Simulation summary

C₈H₄ClF₃N₄ in P2₁2₁2₁ by r2SCAN+rVV10 → chlorine 3p occupation number per atom 5.0, Cl 3p-band center vs. VBM (occupied states) -2.67 eV, fluorine 2p occupation number per atom 5.1, F 2p-band center vs. VBM (occupied states) -5.53 eV
ordered Rb₀.₅Na₀.₅O₂ in P1̄ by DFT (r2SCAN) → rubidium 4p occupation number per atom 6.0, Rb 4p-band center vs. VBM (occupied states) -10.63 eV, oxygen 2p occupation number per atom 4.3, O 2p-band center vs. VBM (occupied states) -4.46 eV
IrRh₂Fe₂Y₂B₄ in Fmmm by DFT (r2SCAN) → yttrium 4d occupation number per atom 1.9, occupied Y 4d band centre relative to E_F -3.06 eV, iron 3d occupation number per atom 6.9, occupied Fe 3d band centre relative to E_F -1.88 eV, rhodium 4d occupation number per atom 8.2, occupied Rh 4d band centre relative to E_F -3.08 eV
C₁₀H₂F₄ in P2₁/c by r2SCAN+rVV10 → carbon 2p occupation number per atom 2.6, C 2p-band center vs. VBM (occupied states) -4.78 eV, hydrogen 1s occupation number per atom 0.6, H 1s-band center vs. VBM (occupied states) -7.64 eV, fluorine 2p occupation number per atom 5.2, F 2p-band center vs. VBM (occupied states) -6.19 eV
C₉H₇BrO₂ in P1 by r2SCAN+rVV10 → bromine 4p occupation number per atom 5.0, Br 4p-band center vs. VBM (occupied states) -2.26 eV
La5RuSn2 in Pbam by DFT (r2SCAN) → tin 5s occupation number per atom 1.4, occupied Sn 5s band centre relative to E_F -6.93 eV, tin 5p occupation number per atom 3.0, occupied Sn 5p band centre relative to E_F -1.54 eV
Pu₃Cs₃SbSe₈ in R3̄m by r2SCAN+rVV10 → cesium 5p occupation number per atom 6.0, occupied Cs 5p band centre relative to E_F -9.07 eV, plutonium 6d occupation number per atom 2.1, plutonium 5f occupation number per atom 5.2, occupied Pu 5f band centre relative to E_F -1.25 eV, antimony 5s occupation number per atom 1.9
TaWMo in P3m1 by DFT (r2SCAN) → tantalum 5d occupation number per atom 4.0, occupied Ta 5d band centre relative to E_F -2.29 eV, tungsten 5d occupation number per atom 4.9, occupied W 5d band centre relative to E_F -2.48 eV, molybdenum 4d occupation number per atom 5.2, occupied Mo 4d band centre relative to E_F -2.49 eV
AgIn2 in Fm-3m by DFT (r2SCAN) → silver 4d occupation number per atom 9.7, occupied Ag 4d band centre relative to E_F -5.56 eV, indium 5s occupation number per atom 1.3, occupied In 5s band centre relative to E_F -5.34 eV, indium 5p occupation number per atom 2.0, occupied In 5p band centre relative to E_F -3.16 eV
Mo₃U₂Ge₄ in P2₁/c by DFT (r2SCAN) → uranium 6d occupation number per atom 2.9, occupied U 6d band centre relative to E_F -3.25 eV, uranium 5f occupation number per atom 2.9, occupied U 5f band centre relative to E_F -0.70 eV, molybdenum 4d occupation number per atom 5.3, occupied Mo 4d band centre relative to E_F -2.33 eV
C₁₃H₁₂AlCl₃N₂ in P1̄ by r2SCAN+rVV10 → carbon 2p occupation number per atom 2.8, C 2p-band center vs. VBM (occupied states) -4.41 eV, chlorine 3p occupation number per atom 5.5, Cl 3p-band center vs. VBM (occupied states) -2.26 eV
SnTl₂LiBr₆ in P2₁/c by r2SCAN+rVV10 → thallium 6s occupation number per atom 2.0, Tl 6s-band center vs. VBM (occupied states) -4.37 eV, thallium 6p occupation number per atom 0.8, tin 5s occupation number per atom 1.6, Sn 5s-band center vs. VBM (occupied states) -6.36 eV, tin 5p occupation number per atom 1.7
In₂Ba₃Si₂ in Immm by DFT (r2SCAN) → barium 5p occupation number per atom 6.0, occupied Ba 5p band centre relative to E_F -13.99 eV, indium 5s occupation number per atom 1.2, occupied In 5s band centre relative to E_F -5.85 eV, indium 5p occupation number per atom 2.5, occupied In 5p band centre relative to E_F -2.46 eV
Sn₄ZnCu₃Sr₂ in P4̄m2 by DFT (r2SCAN) → copper 3d occupation number per atom 9.8, occupied Cu 3d band centre relative to E_F -3.15 eV, zinc 3d occupation number per atom 10, occupied Zn 3d band centre relative to E_F -7.58 eV, tin 5s occupation number per atom 1.6, occupied Sn 5s band centre relative to E_F -7.42 eV
Bi₅InMg₆ in P1̄ by r2SCAN+rVV10 → indium 5s occupation number per atom 1.7, occupied In 5s band centre relative to E_F -5.01 eV, indium 5p occupation number per atom 2.3, occupied In 5p band centre relative to E_F -2.16 eV, bismuth 6s occupation number per atom 1.9, occupied Bi 6s band centre relative to E_F -10.87 eV
TaBa₂TlO₆ in I4/m by DFT (r2SCAN) → tantalum 5d occupation number per atom 2.4, Ta 5d-band center vs. VBM (occupied states) -3.16 eV, oxygen 2p occupation number per atom 5.1, O 2p-band center vs. VBM (occupied states) -1.69 eV
Sn₃MnNa₃Se₈ in R3̄m by r2SCAN+rVV10 → manganese 3d occupation number per atom 5.3, occupied Mn 3d band centre relative to E_F -3.09 eV, tin 5s occupation number per atom 1.4, occupied Sn 5s band centre relative to E_F -7.82 eV, tin 5p occupation number per atom 2.0, selenium 4p occupation number per atom 4.7
InRhEr in P6̄2m by DFT (r2SCAN) → indium 5p occupation number per atom 2.1, occupied In 5p band centre relative to E_F -2.73 eV
C11H11ClN2Sn in P-1 by r2SCAN+rVV10 → tin 5p occupation number per atom 1.4, Sn 5p-band center vs. VBM (occupied states) -2.81 eV, carbon 2p occupation number per atom 2.8, C 2p-band center vs. VBM (occupied states) -5.41 eV, chlorine 3p occupation number per atom 5.5, Cl 3p-band center vs. VBM (occupied states) -2.66 eV
CeBaK₂F₈ in I4̄m2 by DFT (r2SCAN) → potassium 3p occupation number per atom 6.0, K 3p-band center vs. VBM (occupied states) -9.00 eV, barium 5p occupation number per atom 5.9, Ba 5p-band center vs. VBM (occupied states) -8.22 eV, cerium 5d occupation number per atom 1.1, Ce 5d-band center vs. VBM (occupied states) -2.02 eV
Pd₂NiVAs₂ in Pmc2₁ by DFT (r2SCAN) → vanadium 3d occupation number per atom 4.0, occupied V 3d band centre relative to E_F -1.82 eV, nickel 3d occupation number per atom 8.9, occupied Ni 3d band centre relative to E_F -2.27 eV, palladium 4d occupation number per atom 9.2, occupied Pd 4d band centre relative to E_F -3.48 eV
Ga₃AuPd₄Ba₂ in P4̄m2 by DFT (r2SCAN) → barium 5p occupation number per atom 5.9, occupied Ba 5p band centre relative to E_F -13.40 eV, palladium 4d occupation number per atom 9.4, occupied Pd 4d band centre relative to E_F -3.02 eV, gold 5d occupation number per atom 9.7, occupied Au 5d band centre relative to E_F -4.33 eV
Ca2Co2RhIr2B4 in Fmmm by DFT (r2SCAN) → cobalt 3d occupation number per atom 7.9, occupied Co 3d band centre relative to E_F -1.65 eV, rhodium 4d occupation number per atom 8.3, occupied Rh 4d band centre relative to E_F -2.93 eV, iridium 5d occupation number per atom 7.9, occupied Ir 5d band centre relative to E_F -3.93 eV
Sr₂FrAtO₆ in R3 by DFT (r2SCAN) → astatine 6p occupation number per atom 1.5, At 6p-band center vs. VBM (occupied states) -4.74 eV, oxygen 2p occupation number per atom 5.1, O 2p-band center vs. VBM (occupied states) -1.41 eV